First-principles data

Calculations on hole-type charge carriers in monoclinic Br2 O5 Sb4 (No. 14) with HSE06 with spin–orbit coupling yield a Seebeck coefficient at 600 K (doping 1e+18 per cm³) of 595 μV/K, a Seebeck coefficient at 600 K (doping 1e+19 per cm³) of 400 μV/K, a Seebeck coefficient at 600 K (doping 1e+20 per cm³) of 227 μV/K and a Seebeck coefficient at 600 K (doping 1e+21 per cm³) of 103 μV/K.
With HSE06 with spin–orbit coupling, we obtain for CB electrons in monoclinic Cu1 Ga1 S1 Se1 (No. 9) a Seebeck coefficient at 600 K (doping 1e+18 per cm³) of -349 μV/K, a Seebeck coefficient at 600 K (doping 1e+19 per cm³) of -167 μV/K and a Seebeck coefficient at 600 K (doping 1e+20 per cm³) of -53 μV/K.
Calculations on electrons in SrSc2O4 (Cmcm) with HSE06 with spin–orbit coupling yield a Seebeck coefficient at 600 K (doping 1e+18 per cm³) of -554 μV/K, a Seebeck coefficient at 600 K (doping 1e+19 per cm³) of -357 μV/K, a Seebeck coefficient at 600 K (doping 1e+20 per cm³) of -172 μV/K and a Seebeck coefficient at 600 K (doping 1e+21 per cm³) of -52 μV/K.
With r2SCAN with spin–orbit coupling, we obtain for CB electrons in L12 HoAl3 (remark: The undoped crystal's own electrons and holes change the coefficient by 10 μV/K or more up to 10²¹ per cm³ at 300 K, up to 10²¹ at 600 K and up to 10²¹ at 900 K, and the second set's often at heavier doping and lower temperature too. Those values hang on the overlap, and on giving electrons and holes the same relaxation time. r2SCAN can close a real gap. In the DFT code and without spin-orbit coupling, HSE06 gives these bands no gap) a Seebeck coefficient at 600 K (doping 1e+18 per cm³) of 0 μV/K, a Seebeck coefficient at 600 K (doping 1e+19 per cm³) of 0 μV/K, a Seebeck coefficient at 600 K (doping 1e+20 per cm³) of 0 μV/K and a Seebeck coefficient at 600 K (doping 1e+21 per cm³) of 0 μV/K.
Calculations on electrons in Y2C3 (I-43d) with r2SCAN with spin–orbit coupling (remark: The undoped crystal's own electrons and holes change the coefficient by 10 μV/K or more up to 10²¹ per cm³ at 300 K, up to 10²¹ at 600 K and up to 10²¹ at 900 K, and the second set's often at heavier doping and lower temperature too. Those values hang on the overlap, and on giving electrons and holes the same relaxation time. r2SCAN can close a real gap. HSE06 gives these bands no gap) yield a Seebeck coefficient at 600 K (doping 1e+18 per cm³) of -15 μV/K, a Seebeck coefficient at 600 K (doping 1e+19 per cm³) of -16 μV/K, a Seebeck coefficient at 600 K (doping 1e+20 per cm³) of -19 μV/K and a Seebeck coefficient at 600 K (doping 1e+21 per cm³) of -41 μV/K.
With HSE06 with spin–orbit coupling, we obtain for electrons in θ-Al2O3 (C2/m) a Seebeck coefficient at 600 K (doping 1e+18 per cm³) of -462 μV/K, a Seebeck coefficient at 600 K (doping 1e+19 per cm³) of -267 μV/K and a Seebeck coefficient at 600 K (doping 1e+20 per cm³) of -102 μV/K.
With HSE06 with spin–orbit coupling, we obtain for hole-type charge carriers in monoclinic As3 P1 Ru2 (No. 6) a Seebeck coefficient at 600 K (doping 1e+18 per cm³) of 541 μV/K, a Seebeck coefficient at 600 K (doping 1e+19 per cm³) of 348 μV/K, a Seebeck coefficient at 600 K (doping 1e+20 per cm³) of 186 μV/K and a Seebeck coefficient at 600 K (doping 1e+21 per cm³) of 108 μV/K.
Calculations on holes in LaAg2BiO2Se2 (P4mm) with r2SCAN with spin–orbit coupling (remark: The undoped crystal's own electrons and holes change the coefficient by 10 μV/K or more up to 10¹⁸ per cm³ at 600 K and up to 10²⁰ at 900 K, and the second set's often at heavier doping and lower temperature too. Those values, of which some even have their sign reversed, hang on the gap, and on giving electrons and holes the same relaxation time. r2SCAN usually makes a gap too narrow. HSE06 gives these bands a gap of 0.92 eV) yield a Seebeck coefficient at 600 K (doping 1e+18 per cm³) of 254 μV/K, a Seebeck coefficient at 600 K (doping 1e+19 per cm³) of 531 μV/K, a Seebeck coefficient at 600 K (doping 1e+20 per cm³) of 343 μV/K and a Seebeck coefficient at 600 K (doping 1e+21 per cm³) of 154 μV/K.
With r2SCAN with spin–orbit coupling, we obtain for hole-type charge carriers in orthorhombic Ag2 Ge1 Hg1 O4 (No. 42) (remark: The undoped crystal's own electrons and holes change the coefficient by 10 μV/K or more up to 10²¹ per cm³ at 300 K, up to 10²¹ at 600 K and up to 10²¹ at 900 K, and the second set's often at heavier doping and lower temperature too. Those values, of which some even have their sign reversed, hang on the overlap, and on giving electrons and holes the same relaxation time. r2SCAN can close a real gap. HSE06 gives these bands a gap of 0.81 eV) a Seebeck coefficient at 600 K (doping 1e+18 per cm³) of -47 μV/K, a Seebeck coefficient at 600 K (doping 1e+19 per cm³) of -46 μV/K, a Seebeck coefficient at 600 K (doping 1e+20 per cm³) of -33 μV/K and a Seebeck coefficient at 600 K (doping 1e+21 per cm³) of 62 μV/K.
With HSE06 with spin–orbit coupling, we obtain for hole-type charge carriers in monoclinic cobalt phosphoselenide (CoPSe) (No. 14) a Seebeck coefficient at 600 K (doping 1e+18 per cm³) of 517 μV/K, a Seebeck coefficient at 600 K (doping 1e+19 per cm³) of 321 μV/K, a Seebeck coefficient at 600 K (doping 1e+20 per cm³) of 144 μV/K and a Seebeck coefficient at 600 K (doping 1e+21 per cm³) of 39 μV/K.
With r2SCAN with spin–orbit coupling, we obtain for hole-type charge carriers in monoclinic N6 Ta3 Y1 (No. 11) (remark: The undoped crystal's own electrons and holes change the coefficient by 10 μV/K or more up to 10¹⁹ per cm³ at 900 K, and the second set's often at heavier doping and lower temperature too. Those values hang on the gap, and on giving electrons and holes the same relaxation time. r2SCAN usually makes a gap too narrow. HSE06 gives these bands a gap of 1.29 eV) a Seebeck coefficient at 600 K (doping 1e+18 per cm³) of 635 μV/K, a Seebeck coefficient at 600 K (doping 1e+19 per cm³) of 441 μV/K, a Seebeck coefficient at 600 K (doping 1e+20 per cm³) of 252 μV/K and a Seebeck coefficient at 600 K (doping 1e+21 per cm³) of 98 μV/K.
Calculations on CB electrons in monoclinic As3 In1 O9 (No. 9) with HSE06 with spin–orbit coupling yield a Seebeck coefficient at 600 K (doping 1e+18 per cm³) of -485 μV/K, a Seebeck coefficient at 600 K (doping 1e+19 per cm³) of -290 μV/K and a Seebeck coefficient at 600 K (doping 1e+20 per cm³) of -118 μV/K.